According to r²SCAN+rVV10, BaPb3Al2Bi2O12 (I4mm) has a unit cell volume of 524.3 Å³ and a number of formula units Z of 2.